Crystal  Symmetry  Functional  Result
tetragonal Li2 Mg1 S4 Sn1  I-42m, No. 121  PBEsol  unit cell volume (Z = 2) 347.6 Å³
LaSbSiO6  P-6c2  HSE06  unit cell volume 225.7 Å³; number of atoms in the cell 18
cubic Hf6 Pb1 Sn1  Pm-3, No. 200  PBEsol  volume of the unit cell (Z = 1) 170.2 Å³
tetragonal copper zinc silicon selenide  I-4, No. 82  HSE06  conventional cell volume (16 atoms) 344.5 Å³
monoclinic Ca4 Hg1 Mn1 O6  C2/m, No. 12  HSE06  conventional cell volume (Z = 2) 320.2 Å³
Hf2CrAl3  R-3m  r2SCAN  unit cell volume (hexagonal axes) 307.8 Å³; number of formula units Z 3
orthorhombic N2 Se1 Sr4  Cmcm, No. 63  r2SCAN  unit cell volume (28 atoms) 674.9 Å³
Ga2PN  Amm2  r2SCAN+rVV10  unit cell volume 134.2 Å³; number of formula units Z 2; volume per atom 16.77 Å³
orthorhombic B2 C2 O11 Ta2  Amm2, No. 38  r2SCAN+rVV10  unit-cell volume 599.4 Å³; number of formula units Z 2
WNi3Ga2  P4/mmm  MS0  volume of the conventional unit cell 72.48 Å³; number of atoms in the cell 6; volume per atom 12.08 Å³
Cu3SbS4  P-43m  r2SCAN  cell volume V 155.0 Å³; number of formula units Z 1
tetragonal Ag2 Pd5 S1  I4mm, No. 107  PET-OMat-S (machine-learned potential)  unit-cell volume 261.8 Å³; number of formula units Z 2
trigonal Mg3 Se5 Te1 Zn3  P3m1, No. 156  r2SCAN  volume of the unit cell (12 atoms) 305.9 Å³
cubic Pd1 Sc1 Sn1  F-43m, No. 216  r2SCAN  unit cell volume 258.6 Å³; number of atoms in the cell 12
monoclinic C5 Si1 Sn6  Cm, No. 8  PET-OMAD-S (machine-learned potential)  unit cell volume 435.6 Å³; number of atoms in the cell 24
orthorhombic disodium metasilicate  Cmc2_1, No. 36  HSE06+D3  cell volume (24 atoms) 295.7 Å³; volume per atom 12.32 Å³